Calculated properties

Calculations on Ca4AgAl3 (space group Pmm2) with r2SCAN yield a field gradient Vzz (Ag) of 10.3 ×10²¹ V/m² and a field gradient's asymmetry (Ag) of 0.64.

Calculations on BaCa2Cd (space group Cmcm) with PBEsol yield a density of states within about 0.2 eV of the Fermi level of 1.174 states/eV per atom, a shear modulus (Hill average) of 8.53 GPa, a Young's modulus (Hill average) of 22.30 GPa, a Poisson's ratio (Hill average) of 0.307, a longitudinal speed of sound in a polycrystal of 2.950 km/s and a transverse speed of sound in a polycrystal of 1.556 km/s.

With r2SCAN, we obtain for LaCuAg3Si2 (space group Amm2) a density of states within about 0.2 eV of the Fermi level of 0.323 states/eV per atom.

With HSE06+D3(BJ), we obtain for C6Cl4O2 (space group P21/c) (P = 4.5 GPa) (remark: doubtful) a mean electron effective mass of 2.22 m_e.

Calculations on ZrMnSi (space group P4/nmm) with r2SCAN yield a largest spin moment within a sphere of 3.12 μB.

Calculations on CaCdInCl5 (space group C2/c) with r2SCAN+rVV10 yield a field gradient Vzz (Ca) of -1.77 ×10²¹ V/m², a field gradient's asymmetry (Ca) of 0.19, a quadrupole coupling size (Ca) of 1.75 MHz, a highest NQR line (Ca) of 0.373 MHz, a field gradient Vzz (Cd) of -5.20 ×10²¹ V/m² and a field gradient's asymmetry (Cd) of 0.20.

Calculations on Sr2Au5Sb3 (space group Ibam) with r2SCAN+rVV10 yield a states at the Fermi level of 0.33 per eV per atom.

With r2SCAN, we obtain for Sc2ZnGa8 (space group P4/mmm) (remark: metallic, and in good metals electrons carry most of the heat) a bulk over shear modulus of 3.50, a longitudinal sound speed of 4.15 km/s, a transverse sound speed of 1.89 km/s, a mean sound speed of 2.13 km/s, a Debye temperature of 245 K and a minimum lattice thermal conductivity of 0.66 W/(m K).

With r2SCAN, we obtain for ZrAgZn2 (space group Cmcm) a mean Bader charge (Zr) of 1.50 e, a mean Bader charge (Ag) of -0.93 e and a mean Bader charge (Zn) of -0.28 e.

With r2SCAN+rVV10, we obtain for LaPrO2Br2 (space group P4mm) a mean electron effective mass of 0.72 m_e.

Calculations on V_Ba^{0} in Ba2CaB6O12 (space group R-3) (Ba-rich chemical potentials) with r2SCAN yield a unrelaxed formation energy of 12.36 eV and a change of net moment of 2 μB.

With PBEsol, we obtain for Co2NiCu3Sn2 (space group Pm) (uniaxial [001] strain of +1%) a longest distance from Co to its first shell of neighbours of 2.823 Å and a mean transverse strain of -0.336 %.

Calculations on VO (space group P63/mmc) (double counting: following, bands: r2scan, kelvin: 600) with r2SCAN+DMFT at 600 K yield a magnetic ions' share of the states at the poorer edge of the gap by DMFT, taken as 0 if there is no gap or a wide band sets it of 93 %.

With r2SCAN+U+rVV10, we obtain for Li2PbMnI6 (space group R3) a mean electron effective mass of 2.10 m_e.

Calculations on Ba4Au2AsP (space group P2/m) with r2SCAN + spin-orbit coupling (remark: The undoped crystal's own electrons and holes change the coefficient by 10 μV/K or more up to 10¹⁹ per cm³ at 600 K and up to 10²⁰ at 900 K, and the second set's often at heavier doping and lower temperature too. Those values, of which some even have their sign reversed, hang on the gap, and on giving electrons and holes the same relaxation time. r2SCAN usually makes a gap too narrow. HSE06 gives these bands a gap of 0.93 eV) yield a undoped Seebeck coefficient (best conducting, 600 K) of -585 μV/K, a undoped Seebeck coefficient (best conducting, 900 K) of -414 μV/K, a undoped Seebeck coefficient (second, 600 K) of -528 μV/K, a undoped Seebeck coefficient (second, 900 K) of -392 μV/K, a undoped Seebeck coefficient (third, 600 K) of -556 μV/K and a undoped Seebeck coefficient (third, 900 K) of -379 μV/K.

Calculations on Ir4Cu2B3 (space group Amm2) with r2SCAN yield a states at the Fermi level per eV per atom of its element (Ir 5d) of 0.40, a states at the Fermi level per eV per atom of its element (Cu 3d) of 0.13 and a states at the Fermi level per eV per atom of its element (B 2p) of 0.099.